Calculated properties

LaCu2Zn2 in I4/mmm
functional: r²SCAN
reflectance (450 nm): 58 %
reflectance (550 nm): 58 %
reflectance (633 nm): 69 %
reflectance (650 nm): 71 %

HfZrO4 (001) [P-1] [baddeleyite (001)] on top of Sr3SiO (010) [Pnma]
functional: r²SCAN+rVV10
work of separation: 1.42 J/m²
shortest distance across: 1.99 Å
interface dipole: 1.40 eV